First-principles data

| Crystal | Space group | Case | Functional | Remark | Result |
|---|---|---|---|---|---|
| In5Ga2As2Sb5 | R3m | - | optB88-vdW | - | calculated band gap Eg 0.00 eV |
| orthorhombic Ba3Ag2Ga9 | Immm, #71 | - | r2SCAN | - | resistivity × MFP, worst axis 35.1 ×10⁻¹⁶ Ω m² |
| Al5As2Sb3 | R3m | - | HSE06 | - | calculated Eg^dir 1.105 eV; hole eff. mass (directional harmonic avg.) 0.231 mₑ |
| tetragonal CaLaCuFeO5(201) surface | P4mm, #99 | - | r2SCAN+U | may be polar | γ_surf 1.13 J/m² |
| hexagonal LaZr5 | P-6m2, #187 | - | r2SCAN | - | Bader partial charge averaged over La sites 0.19 e; Bader partial charge averaged over Zr sites 0.00 e |
| Zr3Pd4Ge4 | Immm | - | r2SCAN | - | Vzz(Pd) -1.91 ×10²¹ V/m²; palladium electric field gradient (EFG) asymmetry parameter 0.43; Pd quadrupolar coupling constant CQ (absolute value) 30.5 MHz; frequency of the uppermost Pd NQR line 8.84 MHz |
| orthorhombic BaCaZnF6 | Imma, #74 | - | r2SCAN | - | shear modulus 27.5 GPa; elastic modulus 73.4 GPa; ν 0.34; theoretical density 4.49 g/cm3; bulk modulus 73.0 GPa; Ranganathan–Ostoja-Starzewski anisotropy index 2.1 |
| triclinic C5H18B9N | P-1, #2 | - | r2SCAN+rVV10 | - | mh* at 13° from [1−1−1] 4.8 mₑ; mh* at 19° from [1−11] 10 mₑ |
| rhombohedral calcium sulfite | R-3, #148 | temperature: 300 | HSE06 | - | largest eigenvalue of the κl tensor at 300 K (HSE06 + BTE) 2.34 W m⁻¹ K⁻¹; orientation-averaged phonon thermal conductivity at 300 K excluding phonon-isotope scattering (BTE with the HSE06 hybrid functional) 1.99 W m⁻¹ K⁻¹; Γ_4ph/Γ_total of heat-carrying modes (300 K, BTE, HSE06) 21.6 %; MFP below which phonons contribute 50% of κ_lat at 300 K (HSE06, BTE) 16.2 nm; phonon thermal conductivity along a at 300 K from the BTE with HSE06 force constants 1.81 W m⁻¹ K⁻¹; lattice thermal conductivity κb at 300 K from HSE06 BTE calculations 1.81 W m⁻¹ K⁻¹ |
| tetragonal NbMnRu2 | P4/mmm, #123 | - | r2SCAN | - | net spin moment 0.00 μB per atom |
| tetragonal Ca2Rh4AuSb3 | P-4m2, #115 | - | r2SCAN | - | spectral width of the indefinite-permittivity range 0.00 eV; average interband ε₂ between 800 and 2500 nm 34 |
| hexagonal ZrRu3Si2 | P6/mmm, #191 | - | HISS | - | volume per atom 14.8 Å³ per atom |
| Ca2SiB2O7 | P-421m | B vacancy | r2SCAN with HSE06 band edges | further charges may be stable | unpaired electron number in the q = +2 state 1; unpaired electron number in the q = +1 state 2; unpaired electron number in the q = 0 state 1; unpaired electron number in the q = -1 state 0.00; unpaired electron number in the q = -2 state 1; unpaired electron number in the q = -3 state 0.00 |
| hexagonal VRuB | P-62m, #189 | ruthenium-99 Mössbauer spectra | r2SCAN | - | Ru IS vs. Ru metal 0.01 mm/s; quadrupolar coupling constant at the Ru nucleus 0.60 mm/s; Vzz(Ru) 7.69 ×10²¹ V/m²; ruthenium electric field gradient (EFG) asymmetry parameter 0.08 |
| orthorhombic In2VO5 | Cmcm, #63 | - | r2SCAN+U | - | number of electrons in occupied 5s states per In atom 0.5; occupied In 5s band centre relative to the VBM -5.87 eV; number of electrons in occupied 5p states per In atom 0.7; occupied In 5p band centre relative to the VBM -4.20 eV; number of electrons in occupied 3d states per V atom 2.9; occupied V 3d band centre relative to the VBM -3.22 eV |
| trigonal TiMnAs2 | P-3m1, #164 | - | r2SCAN | - | volume per atom 17.4 Å³ per atom |
| tetragonal Cr2Mn3Al | P4/mmm, #123 | -1.5% equibiaxial strain in (001) | PBEsol | - | lowest zone-center optical phonon frequency (negative if imaginary) 104.2 cm-1 |
| orthorhombic Mn2CoSn3(001) surface | Cmmm, #65 | terminated by half a layer of Sn, with Mn2CoSn beneath | r2SCAN | - | outward relaxation of surface Sn atoms relative to the slab center -0.04 Å |
| tetragonal La2Ru3PtGe4 | P-4m2, #115 | ruthenium-99 Mössbauer spectra | r2SCAN | - | average Mössbauer isomer shift (IS) referenced to ruthenium metal -0.48 mm/s |
| LaO(NO3) | Pcca | - | r2SCAN+rVV10 | - | energy above hull (E_hull) 0.0 meV/atom; cohesive energy 5.30 eV/atom; theoretical density 4.72 g/cm3 |
| rhombohedral CdSnPAs | R3m, #160 | - | r2SCAN | - | average DOS within approximately ±0.2 eV of the Fermi level 0.057 states/eV per atom |
| SrAuCuGe2 | I-4m2 | +1.5% biaxial strain in the (001) plane | PET-OMat-S (machine-learned potential) | - | volume per atom 20.9 Å³ per atom |
| zinc telluride | - | - | an optimally tuned hybrid (PBE-based) | - | tuned fraction of short-range exact exchange 31.0 %; mean-square spread of the Wannier orbital chosen for optimal tuning 3.54 Å² |
| V2.25Nb0.75B4 | Immm, #71 | statistically disordered mixed crystal | r2SCAN | - | ΔH_mix 42.3 meV/atom; interaction parameter Ω 0.527 eV per shared site; theoretical density 6.00 g/cm3; relative volume of mixing ΔV_mix/V_Vegard 0.9 % |
| monoclinic ZnBi2F8 | C2/m, #12 | - | HISS | - | conduction-band effective mass 1.09 mₑ |
| Sr3Te2Se | P-3m1 | - | r2SCAN+rVV10 | - | phonon cutoff frequency 181 cm-1; highest LO phonon frequency at Γ 181 cm-1; phonon band centre 105 cm-1; Debye temperature from the mean phonon frequency 201 K; maximum phonon gap 0 cm-1; energy of zero-point lattice vibrations 19.5 meV/atom |
| orthorhombic silver niobate | Cmcm, #63 | p-type conduction | HSE06+SOC | - | S at carrier concentration 1e+18 cm⁻³ and T = 300 K 620 uV/K; S at carrier concentration 1e+19 cm⁻³ and T = 300 K 426 uV/K; S at carrier concentration 1e+20 cm⁻³ and T = 300 K 261 uV/K; S at carrier concentration 1e+21 cm⁻³ and T = 300 K 160 uV/K |
| rhombohedral BiI3 | R-3 | Mg on Bi's site | r2SCAN+rVV10 with HSE06 band edges | further charges may be stable | no-phonon line energy for electron trapping by the defect in charge state 0 2.34 eV; E_rel (e⁻ capture at q = 0) 0.97 eV; mean energy of the phonons coupled to electron capture by a center of charge 0 14 meV; lower-bound estimate of the Huang–Rhys parameter S for electron trapping in charge state 0 69.9; classical ΔEb for nonradiative electron capture at charge 0 0.48 eV; emission peak energy for radiative electron capture in charge state 0 1.37 eV |
| rhombohedral Rh3In3Sn | R-3m, #166 | - | r2SCAN | - | Vzz(Rh) 3.29 ×10²¹ V/m²; rhodium electric field gradient (EFG) asymmetry parameter 0.32; Vzz(In) 15.7 ×10²¹ V/m²; indium electric field gradient (EFG) asymmetry parameter 0.29; In quadrupolar coupling constant CQ (absolute value) 292 MHz; frequency of the uppermost In NQR line 48.4 MHz |
| Ho2CuB4O10 | P21/c | - | r2SCAN | 4f levels left out | energy above hull (E_hull) 1 meV/atom; theoretical density 6.49 g/cm3; total magnetic moment μ_tot excluding 4f electrons 1 μB per formula unit |
| Li2CeSnS4 | P2/m | - | r2SCAN | - | Ce-site μ_spin magnitude (incl. SOC) 0.74 μ_B; total spin magnetization with SOC 0.69 μB per formula unit |
| SnGeSTe | Pm | +3% uniaxial strain along [010] | TM | - | hole eff. mass (directional harmonic avg.) 0.238 mₑ |